compound	symmetry	functional	magnetic moment per formula unit [μB]
LuSi	I41/amd	PBE	0.00